Calculations on orthorhombic KSm2Sb3Se8 (Pnma) with r²SCAN+rVV10 yield a lowest optic-mode frequency ω_opt,min of -21 cm⁻¹ and a frequency of the highest optical mode at the Γ point (LO–TO splitting included) of 225 cm⁻¹.
With r²SCAN+rVV10, we obtain for demicheleite-(Cl) (BiSCl) a lowest optic-mode frequency ω_opt,min of 28 cm⁻¹ and a frequency of the highest optical mode at the Γ point (LO–TO splitting included) of 305 cm⁻¹.
Calculations on rhombohedral TlBiSe2 (R-3m) with r²SCAN+rVV10 yield a lowest optic-mode frequency ω_opt,min of 44 cm⁻¹, a frequency of the highest optical mode at the Γ point (LO–TO splitting included) of 160 cm⁻¹ and a Tl vibrational wavenumber (in phase with its own images) of 45 cm⁻¹.
With r²SCAN+rVV10, we obtain for anatase-type SnO2 a lowest optic-mode frequency ω_opt,min of 154 cm⁻¹, a frequency of the highest optical mode at the Γ point (LO–TO splitting included) of 760 cm⁻¹ and a total hyperbolic bandwidth of 327 cm⁻¹.
With r²SCAN+rVV10, we obtain for TlLuS2 (R-3m) a lowest optic-mode frequency ω_opt,min of 44 cm⁻¹ and a maximum vibrational wavenumber of 295 cm⁻¹.
Calculations on LiIn2Se3I (Cm) with r²SCAN+rVV10 yield a lowest optic-mode frequency ω_opt,min of 28 cm⁻¹ and a frequency of the highest optical mode at the Γ point (LO–TO splitting included) of 362 cm⁻¹.
With r²SCAN+rVV10, we obtain for PbYBiSe4 (P2/m) a lowest optic-mode frequency ω_opt,min of -20 cm⁻¹ and a frequency of the highest optical mode at the Γ point (LO–TO splitting included) of 204 cm⁻¹.
With r²SCAN+rVV10, we obtain for rhombohedral AcScO3 (R3m) a lowest optic-mode frequency ω_opt,min of 120 cm⁻¹, a frequency of the highest optical mode at the Γ point (LO–TO splitting included) of 692 cm⁻¹, a total hyperbolic bandwidth of 348 cm⁻¹ and a lowest IR-active phonon frequency of 166 cm⁻¹.
Calculations on rhombohedral RbSrCl3 (R-3) with r²SCAN+rVV10 yield a lowest optic-mode frequency ω_opt,min of 51 cm⁻¹ and a maximum vibrational wavenumber of 235 cm⁻¹.
With r²SCAN+rVV10, we obtain for tetragonal Rb2CdSiTe4 (I-42m) a lowest optic-mode frequency ω_opt,min of 41 cm⁻¹, a frequency of the highest optical mode at the Γ point (LO–TO splitting included) of 358 cm⁻¹ and a Rb vibrational wavenumber (in phase with its own images) of 78 cm⁻¹.
With r2SCAN, we obtain for trigonal Cs2LiTlF6 (P-3m1) a lowest optic-mode frequency ω_opt,min of 46 cm⁻¹, a lowest IR-active phonon frequency of 51 cm⁻¹ and a negative-permittivity bandwidth in the 30–330 cm⁻¹ range of 0 cm⁻¹.
With r²SCAN+rVV10, we obtain for rhombohedral Cs4Cu3Cd5Sb15 (R3) a lowest optic-mode frequency ω_opt,min of 33 cm⁻¹, a frequency of the highest optical mode at the Γ point (LO–TO splitting included) of 198 cm⁻¹ and a Cs vibrational wavenumber (in phase with its own images) of 55 cm⁻¹.
Calculations on trigonal Cs2NaBiCl6 (P-3m1) with r²SCAN+rVV10 yield a lowest optic-mode frequency ω_opt,min of 27 cm⁻¹ and a maximum vibrational wavenumber of 262 cm⁻¹.